Computed values

Crystal; Symmetry; Method; Remark; Result
MgP2Mo2O10; P1; PBE; other calculations of this phase find no net moment; magnetic moment 4.00 μB/formula unit
Fe4Pt5; I4/mmm; r2SCAN; -; total magnetic moment 14.90 μB per formula unit